Calculated properties

Al1 Cu4 Li2 Si1 (space group P4/mmm) | r2SCAN meta-GGA | cell volume 95.84 Å³ | number of formula units Z 1 | volume per atom 11.98 Å³
Cd4 S6 Se1 Zn3 (space group R3m) | r2SCAN meta-GGA | cell volume (hexagonal axes) 976.4 Å³ | number of atoms in the cell 42
CaTiVCoCu (space group Cmcm) | r2SCAN meta-GGA | cell volume (40 atoms) 780.0 Å³ | volume per atom 19.50 Å³
As1 Lu1 O3 (space group Pnma) | HSE06 hybrid DFT | cell volume 265.4 Å³ | number of atoms in the cell 20 | volume per atom 13.27 Å³
Ag1 Al1 Ga2 Y1 (space group F222) | HSE12 | cell volume 381.7 Å³ | number of atoms in the cell 20 | volume per atom 19.09 Å³
rock-salt ZnTe (space group Fm-3m) | DFT (PBEsol) | cell volume 180.3 Å³ | number of formula units Z 4
H12 Li3 Mg1 Pd2 (space group P-4m2) | r2SCAN meta-GGA | cell volume (Z = 1) 143.6 Å³
Y2InGa3N6 (space group P31m) | PET-MAD-S 1.6 (machine-learned potential) | cell volume 172.1 Å³ | number of formula units Z 1 | volume per atom 14.35 Å³
As2 Ca1 Zr1 (space group R-3m) | MACE-MPA-0 (machine-learned potential) | cell volume (hexagonal axes) 279.2 Å³ | number of atoms in the cell 12
Cu2 O9 V4 (space group C2/c) | r2SCAN+U | cell volume 603.6 Å³ | number of formula units Z 4 | volume per atom 10.06 Å³
Bi2 In1 N3 (space group I4/mmm) | PET-OMAD-S (machine-learned potential) | cell volume 187.3 Å³ | number of atoms in the cell 12
Ge3 S2 Sn1 Te2 (space group Pm) | DFT (PBE) | cell volume (8 atoms) 209.4 Å³
BaZnO2 (space group P3121) | rigid-ion Morse (force field) | cell volume (Z = 3) 204.9 Å³ | volume per atom 17.07 Å³
wurtzite ZnSe (space group P63mc) | PET-MAD-S 1.6 (machine-learned potential) | cell volume (Z = 2) 91.13 Å³
Ge3 Se5 (space group Pmmn) | r2SCAN meta-GGA | cell volume (16 atoms) 416.8 Å³ | volume per atom 26.05 Å³
C4H5N3O2 (space group P1) | r2SCAN+D3(BJ) | cell volume (14 atoms) 130.0 Å³ | volume per atom 9.284 Å³
Ge2 Ni1 (space group Fm-3m) | r2SCAN meta-GGA | cell volume 183.5 Å³ | number of formula units Z 4 | volume per atom 15.29 Å³
Cd2Mn5Te7 (space group R3m) | MACE-MPA-0 (machine-learned potential) (remark: not the ground state) | cell volume (hexagonal axes) 1432 Å³ | number of atoms in the cell 42 | volume per atom 34.10 Å³
Mn3 Nb2 Ta1 (space group P4/mmm) | DFT (PBEsol) | cell volume (6 atoms) 83.37 Å³
As4 S3 Se3 (space group Pmc21) | HSE06+D3 | cell volume 426.8 Å³ | number of formula units Z 2
F6 Ir1 K1 (space group R-3) | r2SCAN meta-GGA | cell volume (hexagonal axes) 349.9 Å³ | number of atoms in the cell 24
In2 S1 Se2 (space group P3m1) | r2SCAN+rVV10 | cell volume (Z = 8) 1023 Å³
Mo3 P6 Sb2 W1 (space group Cm) | DFT (PBEsol) | cell volume 383.9 Å³ | number of formula units Z 2
As1 Bi1 Mo1 Ta1 (space group Imm2) | r2SCAN meta-GGA | cell volume 172.8 Å³ | number of formula units Z 2
Hf2 S2 Se1 Te1 (space group Pm) | rev-vdW-DF2 | cell volume 149.3 Å³ | number of formula units Z 1
YRhCu2 (space group I4/mmm) | r2SCAN meta-GGA | cell volume (8 atoms) 124.8 Å³
Mg2Cd2ZnTe5 (space group Imm2) | PET-OMat-S (machine-learned potential) | cell volume 684.1 Å³ | number of formula units Z 2
Co4 Nb1 Ti3 (space group R-3m) | PET-OMat-S (machine-learned potential) | cell volume (hexagonal axes, Z = 3) 324.0 Å³
LiTa3O8 (space group P21/c) | r2SCAN meta-GGA | cell volume 549.1 Å³ | number of atoms in the cell 48 | volume per atom 11.44 Å³
Al2 P7 Sc5 (space group C2/m) | DFT (PBE) | cell volume 510.1 Å³ | number of atoms in the cell 28
As2 Mn1 S4 (space group Ibam) | r2SCAN+rVV10 | cell volume (Z = 4) 697.8 Å³
Heusler MgNi2In | AM05 | cell volume 226.9 Å³ | number of atoms in the cell 16